Simulation summary

| crystal | symmetry | system | functional | calculated energy gap [eV] | experiment |
|---|---|---|---|---|---|
| rubidium potassium fluoride (Rb₃KF₄) | Pm-3m | - | hybrid DFT (HSE06) | 7.7 | - |
| tin telluride (Sn₂Te₃) | R-3m | - | MS-B86bl | 0.0 | - |
| B₂GeMgN₄ | I-42m | ε_[100] = +2.4%, uniaxial | evGW0@r²SCAN | 4.6 | - |
| Pt-Sn compound Pt₃Sn | P6₃/mmc | - | r²SCAN+D3(BJ)+SOC | 0.0 | - |
| Co3Pt5 | P4/mmm | - | hybrid DFT (HSE06) | 0.0 | - |
| S₂Se₂Sr₅Te | Cm | - | hybrid DFT (HSE06) | 3.0 | - |
| B₃CsO₇Si | Pna2₁ | - | hybrid DFT (HSE06) | 7.3 | - |
| La-Pd-Ag compound La₂PdAg₂ | Amm2 | - | DFT (r2SCAN) | 0.0 | - |
| Rb2LiPdF6 | I4/mmm | - | DFT (r2SCAN) | 1.1 | - |
| lead cadmium uranium oxide (PbCd₂UO₆) | R-3 | - | hybrid DFT (HSE06) | 3.1 | - |
| LiRuGa2 | Fm-3m | - | SG4 | 0.0 | - |
| PtS₃Se₃Sn₂ | Cm | (001) biaxial strain, ε = +1% | hybrid DFT (HSE06) | 1.6 | - |
| pyrite IrO₂ | - | - | hybrid DFT (HSE06) | 0.0 | IrO2 (rutile, P42/mnm): band gap 0 eV (metallic, no gap) |
| C₂CaO₆Sn | R-3 | (0001) biaxial strain, ε = +3% | QSGW | 6.8 | - |
| GaRhTaO6 | P42nm | - | hybrid DFT (HSE06) | 1.6 | - |
| Ag₃Br₆ClI₂ | C2/m | - | PBEsol0 | 1.9 | - |